Simulation summary

Compound & Symmetry & System & Theory & Remark & Result \\
\hline
VO (vanadium(II) oxide) & Pmmn, #59 & temperature: 300 & Boltzmann equation in the hybrid HSE06 & without scattering by spins & average lattice thermal conductivity at 300 K (HSE06) 54.8 W/(m K); HSE06-BTE phonon thermal conductivity at 300 K, minimised over all directions 46.31 W/(m K); κ$_L$ anisotropy (max/min) at 300 K from the HSE06 phonon BTE 1.40 \\
GaFeMnO$_4$ & Imma, #74 & temperature: 300 & Boltzmann equation in the hybrid HSE06 & without scattering by spins & average lattice thermal conductivity at 300 K (HSE06) 16.25 W/(m K); HSE06-BTE phonon thermal conductivity at 300 K, minimised over all directions 15.95 W/(m K); κ$_L$ anisotropy (max/min) at 300 K from the HSE06 phonon BTE 1.04 \\
Cu2GaAlS4 & I-4 & temperature: 300 & Boltzmann equation in the hybrid HSE06 & - & average lattice thermal conductivity at 300 K (HSE06) 6.86 W/(m K); HSE06-BTE phonon thermal conductivity at 300 K, minimised over all directions 6.74 W/(m K); κ$_L$ anisotropy (max/min) at 300 K from the HSE06 phonon BTE 1.05; average phonon linewidth-to-frequency ratio at 300 K from the Boltzmann transport equation with HSE06 2.68 %; coherence fraction κ$_C$/κ$_L$ at 300 K (HSE06, BTE) 1.67 % \\
RhAlO$_3$ & R3m, #160 & temperature: 300 & Boltzmann equation in the hybrid HSE06 & - & average lattice thermal conductivity at 300 K (HSE06) 94.5 W/(m K); HSE06-BTE phonon thermal conductivity at 300 K, minimised over all directions 47.36 W/(m K); κ$_L$ anisotropy (max/min) at 300 K from the HSE06 phonon BTE 2.49; average phonon linewidth-to-frequency ratio at 300 K from the Boltzmann transport equation with HSE06 0.45 %; coherence fraction κ$_C$/κ$_L$ at 300 K (HSE06, BTE) 0.23 % \\
AlSi$_2$C$_2$N & R3m, #160 & temperature: 300 & Boltzmann equation in the hybrid HSE06 & - & average lattice thermal conductivity at 300 K (HSE06) 299.1 W/(m K); HSE06-BTE phonon thermal conductivity at 300 K, minimised over all directions 228.28 W/(m K); κ$_L$ anisotropy (max/min) at 300 K from the HSE06 phonon BTE 1.47; average phonon linewidth-to-frequency ratio at 300 K from the Boltzmann transport equation with HSE06 0.16 %; coherence fraction κ$_C$/κ$_L$ at 300 K (HSE06, BTE) 0.04 % \\